{"compound": "tetragonal ordered LiHg₀.₅Zn₀.₅I₂", "space_group": "I-42m, #121", "method": "G₀W₀@HSE06", "minimum direct G0W0 band gap (HSE06 starting point) [eV]": 4.47, "E_g^dir − E_g (HSE06+G0W0) [eV]": 0.22}